Computed values

r2SCAN+rVV10 predicts that CdCON₂H₄Cl₂ in P1̄, No. 2 has a mean Bader basin volume (Cd) of 15.6 Å³, a mean Bader basin volume (C) of 4.0 Å³, a mean Bader basin volume (O) of 16.1 Å³, a mean Bader basin volume (N) of 16.9 Å³, a mean Bader basin volume (H) of 3.1 Å³ and a mean Bader basin volume (Cl) of 29.2 Å³.

DFT (r2SCAN) gives Sc₃Pd₅In in P6₃/mcm, No. 193 an absorption of a small sphere in water (400 to 700 nm) of 20 μm²/μm³ and an absorption of a small sphere in water (700 to 1350 nm) of 6.2 μm²/μm³.

r2SCAN+rVV10 with HSE06 band edges predicts that a vacant Te site in rocksalt PbTe (remark: further charges may be stable) has a zero phonon line (hole capture at charge 0) of 0.72 eV and a mean phonon energy (hole capture at charge 0) of 7 meV.

r2SCAN+rVV10 gives C24H26N4 in P-1 a distance to the next valence band of 0.01 eV.

Boltzmann equation in r2SCAN+rVV10 gives ZrTeSe in P3m1 (remark: without scattering by electrons) a ratio of the best direction's lattice thermal conductivity to the worst's at 300 K by the Boltzmann equation in r2SCAN of 5.12, a lattice thermal conductivity in r2SCAN with dispersion forces at 300 K in the worst direction of 1.86 W/(m K) and a mean lattice thermal conductivity at 300 K by the Boltzmann equation in r2SCAN of 6.96 W/(m K).

MS-B86bl gives InGa3PAs3 in P3m1 a theoretical band gap of 0.26 eV.

r2SCAN + spin-orbit coupling predicts that orthorhombic FeTe₂ (remark: The undoped crystal's own electrons and holes change the coefficient by 10 μV/K or more up to 10¹⁹ per cm³ at 600 K and up to 10²⁰ at 900 K, and the second set's often at heavier doping and lower temperature too. Those values hang on the gap, and on giving electrons and holes the same relaxation time. r2SCAN usually makes a gap too narrow) has a undoped Seebeck coefficient (300 K) of 414 μV/K, a undoped Seebeck coefficient (600 K) of 172 μV/K and a undoped Seebeck coefficient (900 K) of 62 μV/K.

r2SCAN+rVV10 predicts that amorphous SiLaOx (Si:La = 88:12) (remark: a learned potential made the glass) has a density of 2.807 g/cm³, a Young's modulus of 66.198 GPa, a mean coordination of the cations of 4.216, a mean bond length of 1.760 Å and a formation energy of -3.064 eV/atom.

DFT (PBEsol) predicts that a neutral vacant Fe site (site 2 of 2) in LiFeO₃ in P1, No. 1 (30-site supercell, all Δμ = 0 relative to the elemental phases) (remark: not the ground state) has a defect formation energy of 8.09 eV.

HSE06 + spin-orbit coupling gives defect chalcopyrite HgIn₂Se₄ a undoped Seebeck coefficient (a, 900 K) of -550 μV/K and a undoped Seebeck coefficient (c, 900 K) of -509 μV/K.

DFT (LDA) predicts that beta-Cu₂HgI₄ in I4̄2m, No. 121 has a lowest optical phonon at the zone centre (negative if imaginary) of 40.54 cm⁻¹.

DFT (r2SCAN) gives the amorphous La₀.₆Ba₀.₄O₁.₃–4H-SiC interface (remark: a learned potential made the glass) an insulator density of 5.443 g/cm³ and an insulator's optical permittivity of 3.773.

r2SCAN+rVV10 predicts that MgHg2Te3 in Cc has a field gradient Vzz (Mg) of -0.126 ×10²¹ V/m², a field gradient's asymmetry (Mg) of 0.60, a quadrupole coupling size (Mg) of 0.607 MHz and a highest NQR line (Mg) of 0.171 MHz.

r2SCAN with HSE06 band edges gives F on S's site in Tb2Ti2O5S2 in I4/mmm (remark: further charges may be stable; 4f levels left out) a transition level below conduction band (+1/0) of 0.01 eV.

r2SCAN + spin-orbit coupling predicts that C₁₅H₁₆N₂O₂ in P1̄, No. 2 has a valence spin splitting of 0.00 meV, a valence spin splitting coefficient α of 0.00 eV Å, a conduction spin splitting of 0.00 meV and a conduction spin splitting coefficient α of 0.00 eV Å.

DFT (r2SCAN) predicts that Co5Zn2AlB2 in P4/mbm has a width of hyperbolic range of 0.00 eV and a mean interband ε2 from 800 to 2500 nm of 29.